First-principles data

## AuPd2In (P-3m1, trigonal)
PET-MAD-S 1.6 (machine-learned potential) results
min. optical phonon freq. at Γ (imag. as negative): 69.30 cm^-1

## RbAlS2 (I-42d, tetragonal)
r²SCAN+rVV10 results
mean atomic volume: 25.9 Å^3/atom

## BaSb2O6 (P-31m, trigonal)
PBEsol results
elastic modulus C33: 103.2 GPa
elastic modulus C44: 34.64 GPa
Voigt-Reuss-Hill Poisson ratio ν_VRH: 0.306
polycrystalline P-wave velocity: 5.164 km s⁻¹
transverse wave speed cT in a polycrystalline solid: 2.728 km s⁻¹
Debye temperature from elastic constants: 362.2 K

## C (Fd-3m), at 6 GPa
LDA (VWN) results
calculated minimum direct band gap: 5.607 eV
experiment: C (diamond, Fd-3m) at ambient pressure: smallest direct gap = 7.3 eV (Γ25'v to Γ15c)

## 1T-SnS2, (0001) biaxial strain, ε∥ = +1%, ε⊥ = 0
LDA (VWN) results
effective mass of electrons: 0.37 m₀

## FeSc4Al3O12 (P-6m2, hexagonal)
r²SCAN+U results
highest magnetic moment on any atom: 3.77 μB
Js: 0.00 T
magnetic energy difference ΔE = E_other − EFM (lowest-energy other order): -253 meV per magnetic atom

## CoCuAl2 (Fm-3m, cubic), fixed RhCuAl2 cell
r2SCAN results
mean density of states in a window of roughly ±0.2 eV centred on EF: 0.546 states/eV per atom
avg. Fermi velocity vF: 4.482 10⁵ m/s
spin polarization ratio near the Fermi energy: -58.20 %
maximum spin magnetic moment on a single atom: 0.968 μB

## LiCdMn2Se4 (I-4, tetragonal)
PBE results
mean atomic volume: 25.3 Å^3/atom

## CsKHfO3 (I4mm)
r2SCAN results
magnetization M: 0.00 Bohr magnetons per atom

## ZnO, under uniaxial strain of +1.5% in the [0001] direction
MACE-MPA-0 (machine-learned potential) results
min. optical phonon freq. at Γ (imag. as negative): 92.86 cm^-1

## TiCoGe (Pnma, orthorhombic)
r2SCAN results
ρ: 7.25 g cm⁻³
cohesive energy (E_coh): 5.00 eV/atom
electronic DOS g(EF): 0.49 per eV per atom

## Li3UO4 (I4/mmm)
r2SCAN results
bulk modulus B0: 104 GPa

## CaNH (I4mm, tetragonal)
the Bethe-Salpeter equation (on r²SCAN's bands) results
total oscillator strength of the first bright excitonic transition: 0.68 per nm³
exciton singlet–triplet splitting: 32.6 meV
lowest singlet exciton binding energy from the Bethe–Salpeter equation: 0.250 eV
energy of the first bright exciton relative to the lowest singlet exciton: 0.000 meV

## rock salt SrTe
r2SCAN results
ρ: 4.74 g cm⁻³
cohesive energy (E_coh): 4.07 eV/atom
experiment: density = 4.83 g/cm³ (rock-salt), cohesive energy = 165 kcal/mol

## Sn3S2 (P21/m, monoclinic), two-dimensional (2D) nanosheet, 1 ML
vdW-DF-cx results
cleavage energy Ecl: 0.51 J/m2

## RbCaCoH6 (F-43m)
r2SCAN results
magnetization M: 0.00 Bohr magnetons per atom